Simulation summary

Ga2TeSe2 (space group No. 59)
functional: HSE06+D3
net moment per formula unit: 0.00 μB

MnFeGe (space group No. 129)
functional: r²SCAN+rVV10
net moment per formula unit: 5.4 μB

TiTaN2 (space group No. 123)
functional: r2SCAN
net moment per formula unit: 0.00 μB

Ag4Zn4Sn3O12 (space group P3m1)
functional: HSE06
net moment per formula unit: 0.00 μB

K2Mo3S13 (space group Cm)
functional: r2SCAN
net moment per formula unit: 0.00 μB

ScZrMnCo (space group No. 99)
functional: LDA
remark: another spin order may be lower
net moment per formula unit: 0.65 μB

Zr9C (space group No. 182)
functional: r2SCAN
net moment per formula unit: 0.00 μB

YFe4B4 (space group No. 86)
functional: PBE
net moment per formula unit: 0.79 μB

SrZrSi2O7 (space group No. 14)
functional: r2SCAN
net moment per formula unit: 0.00 μB

AgCuZnSnTe4 (space group No. 82)
functional: r²SCAN+rVV10
net moment per formula unit: 0.00 μB

VCu3 (space group No. 221)
functional: AM05+SOC
remark: another spin order may be lower
net moment per formula unit: 3.00 μB

NaScO2 (space group No. 141)
functional: HSE06
net moment per formula unit: 0.00 μB